DFT results

With r2SCAN+U, we obtain for ZnNiGaO4 in C2/c a max. atomic-sphere spin moment m_s of 1.01 Bohr magnetons, a splitting between spin-up and spin-down bands averaged over the top 1 eV of filled states of 0.059 eV, an average spin splitting in the lowest 1 eV of unoccupied states of 0.051 eV and an energy of the most stable non-altermagnetic spin configuration with respect to the most stable altermagnetic one of 0.2 meV per magnetic atom. With PET-OMat-S (machine-learned potential), we obtain for Cr3N in P6_322, #182 (-3% (0001) biaxial strain) an E_strain of 23.37 meV atom⁻¹ and a mean in-plane stress σ_∥ (positive = tensile) of -12.86 GPa. With r2SCAN, we obtain for Hf3Ni2Pt2As4 in Pm, #6 a Hf 5d PDOS per atom integrated over occupied states of 3.1, a DOS-weighted average of E − E_F over occupied Hf 5d states of -3.48 eV, a Ni 3d PDOS per atom integrated over occupied states of 8.9, a DOS-weighted average of E − E_F over occupied Ni 3d states of -2.42 eV, a Pt 5d PDOS per atom integrated over occupied states of 8.8 and a DOS-weighted average of E − E_F over occupied Pt 5d states of -4.13 eV. Calculations on ordered NbAs0.125P0.875 in Cmm2, #35 (+0.8% (010) biaxial strain) with r2SCAN yield a minimum optical phonon frequency ω_min at the Γ point (imaginary modes negative) of 90.13 cm⁻¹. Calculations on Ra3V2Se8 in R-3m, #166 with r2SCAN+rVV10 yield a V 3d PDOS per atom integrated over occupied states of 3.8, a DOS-weighted average of E − E_VBM over occupied V 3d states of -2.34 eV, a Se 4p PDOS per atom integrated over occupied states of 4.8 and a DOS-weighted average of E − E_VBM over occupied Se 4p states of -2.04 eV. With r2SCAN, we obtain for Ga3O3(AsO4) in R3m, #160 an elastic constant C11 of 234 GPa, an elastic constant C12 of 105 GPa, an elastic constant C13 of 126 GPa, an elastic constant C33 of 271 GPa, an elastic constant C44 of 70.5 GPa and an elastic constant C14 of -4.8 GPa. With r2SCAN+D4, we obtain for CSe2 in P42/mnm an atomic volume of 31.1 Å³/atom. Calculations on CaCuAs in P6_3/mmc, #194 with PBEsol yield a bulk modulus B_0 of 71 GPa. With r2SCAN, we obtain for TlTaTeO6 in P312 a convex hull distance ΔE_hull of 87 meV atom⁻¹, a cohesion energy of 5.06 eV atom⁻¹, a calculated density of 6.71 g/cm³ and an energy of formation including the spin-orbit interaction of -1.768 eV atom⁻¹. Calculations on Mg2NiCu in Fm-3m, #225 with r2SCAN yield a Ni-3d N(E_F) per eV per Ni atom of 0.57 and a Cu-3d N(E_F) per eV per Cu atom of 0.068. With r2SCAN+U, we obtain for NaCo2FeF8 in Cmmm, #65 an electron effective mass along [010] of 34 m₀ and an effective electron mass in the a direction of 48 m₀. Calculations on Bi on Ge(001) with r2SCAN with HSE06 band edges yield an n-type Schottky barrier of 0.48 eV and a p-type Schottky barrier of 0.18 eV. Calculations on Sr2PdSn2 in C2/m, #12 with r2SCAN (remark: metallic, and in good metals electrons carry most of the heat) yield a Pugh's ratio B/G of 2.02, a longitudinal speed of sound of 3.68 km/s, a shear sound velocity of 2.01 km/s, a mean sound velocity v_m of 2.24 km/s, a Debye temperature (Θ_D) of 217 K and a lower limit of lattice thermal conductivity of 0.45 W/m-K. With r2SCAN+U, we obtain for Co7Sb2O12 in C2 an elastic constant C11 of 234 GPa, an elastic constant C12 of 121 GPa, an elastic constant C13 of 105 GPa, an elastic constant C22 of 253 GPa, an elastic constant C23 of 105 GPa and an elastic constant C33 of 270 GPa. With HSE06, we obtain for CaGaN in P4/mmm a DOS near E_F (about ±0.2 eV) of 0.245 states/eV per atom and an average band velocity magnitude at E_F of 7.392 10⁵ m/s. Calculations on Rb4Ce3PuSe8 in R-3m, #166 with r2SCAN+rVV10 yield a Pu 5f PDOS per atom integrated over occupied states of 5.3, a DOS-weighted average of E − E_VBM over occupied Pu 5f states of -1.12 eV, a Se 4p PDOS per atom integrated over occupied states of 4.8 and a DOS-weighted average of E − E_VBM over occupied Se 4p states of -2.65 eV. Calculations on the (021) surface of CoC4N2H4Cl2 in Cmmm (ending in 0.5 Cl (out of C2Cl) over 2 H, C2Cl0.5 (out of C2Cl) and CoN2, from the bulk band edges) with HSE06 yield a conduction band minimum below the vacuum level of 4.11 eV. Calculations on Sr2Ca6Pt in Fm-3m, #225 with r2SCAN yield an interband ε_2 at 3 eV of 2.4 and an interband ε_2 at 5 eV of 2.3. With r2SCAN+rVV10, we obtain for HgBeTe2 in Pmc2_1, #26 (at T = 300 K) a size of cubic forces relative to harmonic forces in per cent for classical thermal motion of 22, a four-phonon scattering as a percentage of all scattering of heat-carrying phonons of 22 and a percentage contribution of tunneling to thermal conductivity of 3. Calculations on KNaThBr6 in P-31c with r2SCAN+rVV10 yield a valence-band hole effective mass within the ab plane of 22 m₀ and a m*_h,∥c of 4.7 m₀. With r2SCAN, we obtain for NaNp5S8 in I-4, #82 an electron effective mass in the ab plane of 5.5 m₀ and a c-axis electron effective mass of 3.5 m₀. With optPBE-vdW, we obtain for Zn3S2Se in R3m, #160 (+4.5% (0001) biaxial strain) an E_strain of 31.56 meV atom⁻¹ and a mean in-plane stress σ_∥ (positive = tensile) of 4.962 GPa. With r2SCAN+rVV10, we obtain for YSc3Al4Pb4 in Cm, #8 (remark: doubtful: it includes the strain energy of another functional's geometry) an E_f of -0.30 eV atom⁻¹. With r2SCAN+rVV10, we obtain for Ca2YRh in Amm2 a centre-to-centre layer separation in the crystal of 8.27 angstrom and a nearest atom-pair distance across the interlayer gap of 4.00 angstrom. With r2SCAN+U shifted to the HSE06 gap, we obtain for HgNiOsO6 in P312, #149 a computed absorption edge offset above E_g of 0.37 eV, an E_onset (direct absorption, α = 10/μm) of 1.25 eV, a direct-transition absorption coefficient α(589 nm) of 30 per μm and an ideal PCE at 0.5 μm absorber thickness (direct transitions only) of 19.6 %. With r2SCAN, we obtain for Ir2In3 in P-3m1, #164 an E_f of -0.23 eV atom⁻¹. Calculations on P on N's site next to P on N's site in wurtzite GaN in P63mc with r2SCAN yield an E(2+/0) - E_VBM of 0.29 eV. With r2SCAN+rVV10, we obtain for amorphous Si41B34Na25 oxide (remark: a learned potential made the glass) a Born effective charge averaged over B atoms of 2.12 e, a Born effective charge averaged over Na atoms of 1.09 e, a Born effective charge averaged over O atoms of -1.56 e and a Born effective charge averaged over Si atoms of 3.13 e. With r2SCAN+rVV10, we obtain for Tl2HfO3 in P2_1/m, #11 a convex hull distance ΔE_hull of 61 meV atom⁻¹, a cohesion energy of 5.53 eV atom⁻¹, a calculated density of 9.98 g/cm³ and an energy of formation including the spin-orbit interaction of -2.163 eV atom⁻¹. Calculations on tetragonal MgF2 (110) deposited on orthorhombic BaAu2P4 (011) with r2SCAN+rVV10 with HSE06 band edges yield a valence band offset ΔE_v (positive if lower in BaAu2P4) of -6.29 eV and a conduction band offset ΔE_c (positive if lower in BaAu2P4) of 2.57 eV. Calculations on Cs3OsCl7 in P4/mbm, #127 with r2SCAN+rVV10 yield a net spin moment of 0.00 μ_B/atom. With r2SCAN+U and HSE06, we obtain for NiMn2SnO6 in P1, #1 a maximum thickness-shear-mode (TSM) coupling coefficient k² of 2.1 %, a max. e31,f (clamped film) of 0.55 C/m² and a maximum harvesting FOM (e_31,f)²/(ε_0ε_r) of 3.1 GPa.